Calculated properties

Cs2Pu2Cl7 (Cmmm) by r2SCAN+U -> transport spin polarisation 100 %
La6CuTe2 (P-62m) by r2SCAN+rVV10 -> transport spin polarisation -12 %